ordered Cs0.75Li0.25Pb (space group #63) was studied in DFT-PBE, where its volume of the conventional unit cell (32 atoms) equals 1575 Å³.